First-principles data

At the r²SCAN level, PaSnN (#129) shows an imaginary part of the interband dielectric function at 0.5 eV of 28, an imaginary part of the interband dielectric function at 0.75 eV of 25, an imaginary part of the interband dielectric function at 1 eV of 22, an imaginary part of the interband dielectric function at 1.25 eV of 20, an imaginary part of the interband dielectric function at 1.5 eV of 20 and an imaginary part of the interband dielectric function at 2 eV of 23. At the r2SCAN+U level, Co2GeO4 (#166) shows a u_rms,∥c(Co, 298 K) of 0.069 Å, a root mean square atomic displacement (Co, ⊥ c, 298 K) of 0.067 Å, a u_rms,∥c(Ge, 298 K) of 0.058 Å, a root mean square atomic displacement (Ge, ⊥ c, 298 K) of 0.058 Å, a u_rms,∥c(O, 298 K) of 0.072 Å and a root mean square atomic displacement (O, ⊥ c, 298 K) of 0.072 Å. According to r²SCAN, ScVAs (#62) has an EFG tensor eigenvalue Vzz for Sc of -1.15 ×10²¹ V/m², an EFG asymmetry (Sc) of 0.77, a modulus of the scandium nuclear quadrupole coupling e²Qq/h of 6.14 MHz, a maximum scandium nuclear quadrupole resonance (NQR) frequency of 1.23 MHz, an EFG tensor eigenvalue Vzz for V of -2.44 ×10²¹ V/m² and an EFG asymmetry (V) of 0.22. According to r2SCAN+rVV10 with HSE06 band edges, V on In's site in InSbS3 (Pnma) (in the growth that favours it most) has a formation energy with the Fermi level at midgap of 0.42 eV. At the r²SCAN level, Th3Pt4Al4 (#71) shows an unscreened Drude ħω_p of 3.55 eV, a lowest bare plasma energy over all polarisations of 3.06 eV, an energy of the lowest-lying plasmon of 15.40 eV, a solar absorptance at zero transmittance of 43 %, a fraction of daylight transmitted by a 10-nm-thick film of 25 % and a hyperbolic window width of 0.00 eV. At the r2SCAN+U level, Tl2VF4 (#139) shows a me* in the ab plane of 0.48 m_0 and an effective electron mass in the c direction of 0.66 m_0. At the HSEsol level, Ag2TlPO4 (#121) (in the Na2TlPO4 lattice) shows a lowest zone-centre optic mode frequency (negative when imaginary) of -28.57 cm^-1. According to r²SCAN, SrSc3As3 (#123) (remark: the magnetic order is undecided) has a maximum local magnetic moment of 0.08 μB, a magnetization of 0.01 T and a Fermi-level spin polarization magnitude of 28 %.